{"compound": "ZnCdSi2P4", "space_group": "I-4", "system": "positive charge carriers (holes)", "method": "r2SCAN+SOC", "Seebeck coefficient (1e+18 cm⁻³ doping, 600 K) [μV/K]": 676, "Seebeck coefficient (1e+19 cm⁻³ doping, 600 K) [μV/K]": 479, "Seebeck coefficient (1e+20 cm⁻³ doping, 600 K) [μV/K]": 289, "Seebeck coefficient (1e+21 cm⁻³ doping, 600 K) [μV/K]": 132}
{"compound": "Fe5Sn", "space_group": "Cmmm", "system": "on the lattice of Fe5Ge", "method": "PBEsol+DMFT", "largest local d moment surviving at long times in the paramagnet [μ_B]": 2.147, "largest equal-time local magnetic moment of any d shell [μ_B]": 2.499}
{"compound": "Al8CuCoRu6", "space_group": "P4/mmm", "system": "neutral antisite cobalt on the ruthenium sublattice (site 3 of 4), 32-atom cell, from the pure elements", "method": "MACE-MPA-0 (machine-learned potential)", "formation energy E_f [eV]": 0.24}
{"compound": "TiZr3N4", "space_group": "Pm-3m", "method": "DFT-r2SCAN", "CIE 1976 lightness": 95, "a* value": -10, "CIELAB b*": 31, "CIE 1976 a,b chroma": 33}